[r²SCAN+rVV10] NpTeCl9 [P-1]: cohesive energy (E_coh) = 3.03 eV per atom, density = 3.58 g/cm3, formation energy E_f calculated with spin–orbit coupling (SOC) = -1.316 eV per atom
[DFT (r2SCAN)] Ca5Ba [P4/mmm]: cohesive energy (E_coh) = 2.06 eV per atom, density = 2.01 g/cm3
[DFT (r2SCAN)] VCrAl [I4mm]: cohesive energy (E_coh) = 4.13 eV per atom, density = 5.14 g/cm3
[DFT (r2SCAN)] Ca2Sr3Ba [P4/mmm]: cohesive energy (E_coh) = 1.90 eV per atom, density = 2.50 g/cm3
[DFT (r2SCAN)] Ba4Pd2Zn3 [C2/m]: cohesive energy (E_coh) = 2.68 eV per atom, density = 5.83 g/cm3
[DFT (r2SCAN)] hcp lanthanum metal: cohesive energy (E_coh) = 3.92 eV per atom, density = 5.90 g/cm3; vs lab value: La (hexagonal, P63/mmc): cohesive energy = 4.47 eV per atom, density = 6.19 g/cm³ (298 K)
[r²SCAN+rVV10] Os2TlCsO8 [P-1]: cohesive energy (E_coh) = 4.79 eV per atom, density = 7.07 g/cm3
[DFT (r2SCAN)] OsCrPbO6 [P312]: cohesive energy (E_coh) = 5.01 eV per atom, density = 7.65 g/cm3, formation energy E_f calculated with spin–orbit coupling (SOC) = -1.476 eV per atom
[DFT (r2SCAN)] ordered Ba1.5Sr1.5Mg [Immm]: cohesive energy (E_coh) = 1.88 eV per atom, density = 2.97 g/cm3
[r²SCAN+rVV10] VS2I2 [P-1]: cohesive energy (E_coh) = 3.40 eV per atom, density = 4.44 g/cm3, formation energy E_f calculated with spin–orbit coupling (SOC) = -0.595 eV per atom
[DFT (r2SCAN)] Sr5Zn [P4/mmm]: cohesive energy (E_coh) = 1.78 eV per atom, density = 2.99 g/cm3
[AFQMC] Ag3H2F [I4/mmm]: cohesive energy (E_coh) = 2.411 eV per atom